DFT results

PBE+D3 gives ordered ZnS₀.₅Se₀.₅ in P3m1 a unit-cell volume of 84.56 Å³ and a number of atoms in the cell of 4.
r2SCAN gives LaRh₂ in I4₁/amd a conventional cell volume of 265.1 Å³ and a number of formula units Z of 4.
r2SCAN predicts that ZrPo in P6₃/mmc has a unit cell volume (4 atoms) of 106.0 Å³.
r2SCAN predicts that MnPd11 in Immm has a unit cell volume of 358.6 Å³, a number of atoms in the cell of 24 and a volume per atom of 14.94 Å³.
PBE gives In₃GaP₄ in P4̄3m a cell volume of 199.6 Å³ and a number of formula units Z of 1.
PET-OMat-S (machine-learned potential) gives antiperovskite La3InN in Pm-3m a cell volume (5 atoms) of 135.9 Å³.
PET-OMAD-S (machine-learned potential) gives La₂Sc₂InGa₂N₇ in Imm2 a unit cell volume of 360.5 Å³, a number of formula units Z of 2 and a volume per atom of 12.88 Å³.
SevenNet-0 (machine-learned potential) predicts that Cs2KCrBr6 in Fm-3m has a unit cell volume of 1503 Å³, a number of formula units Z of 4 and a volume per atom of 37.58 Å³.
r2SCANh gives Ag₈PbMg₁₆CdGa₆S₃₂ in P1 a cell volume (Z = 1) of 1441 Å³.
PET-OMat-S (machine-learned potential) predicts that RbSbV₂O₆ in I4̄2m has a cell volume V (Z = 2) of 240.5 Å³ and a volume per atom of 12.03 Å³.
rev-vdW-DF2 predicts that titanium oxybromide in Pmmn has a unit cell volume (Z = 2) of 107.7 Å³.
r2SCAN+SOC predicts that IrPb in Cmcm has a cell volume V (8 atoms) of 168.2 Å³.